Simulation summary

SrPdBi in Pnma by r²SCAN+rVV10 -> interband part of Im ε(ω) at a photon energy of 3 eV 12, interband part of Im ε(ω) at a photon energy of 5 eV 5.5
Sc₂GaN₃ in I4/mmm, P = 9 GPa by r2SCAN meta-GGA -> directionally averaged lattice thermal conductivity κL at room temperature 7.639 W/m-K, lattice contribution to the thermal conductivity normal to the c axis at room temperature 9.926 W/m-K, c-axis lattice thermal conductivity at room temperature 3.067 W/m-K, isotropic average of the lattice thermal conductivity tensor at room temperature in the absence of isotopic disorder 7.647 W/m-K
Rb₂GdYTe₄ in P3̄m1 by r²SCAN+rVV10 -> electron DOS effective mass 1.1 m₀, effective density of states in the conduction band at room temperature 2.9e+19 cm^-3, separation between the lowest conduction band and the next one of the same spin 0.01 eV, hole effective mass mh* 0.68 m₀, hole DOS effective mass 1.9 m₀, effective density of states at the valence band edge at room temperature 6.8e+19 cm^-3
amorphous DyLaO3 on GaN by r²SCAN with hybrid band edges (remark: a learned potential made the glass; 4f levels left out) -> hole barrier height 0.487 eV
ScPt₂Si in Cmcm by r2SCAN meta-GGA -> λ⟨ω²⟩ (r2SCAN) 131 meV², logarithmic average phonon frequency ω_log in r2SCAN 12.0 meV
(110)-oriented NaAlSe₂ surface in I4̄2d, 9.4 Å slab by GW (G₀W₀@r²SCAN) -> computed lowest direct bandgap 5.093 eV
(001)-oriented ThPt₂ surface in I4/mmm by r2SCAN meta-GGA -> work function Φ 3.59 eV
Ni₄AlSi in C2/m by r2SCAN meta-GGA -> interband part of Im ε(ω) at a photon energy of 0.5 eV 44, interband part of Im ε(ω) at a photon energy of 0.75 eV 19, interband part of Im ε(ω) at a photon energy of 1 eV 18, interband part of Im ε(ω) at a photon energy of 1.25 eV 18, interband part of Im ε(ω) at a photon energy of 1.5 eV 15, interband part of Im ε(ω) at a photon energy of 2 eV 11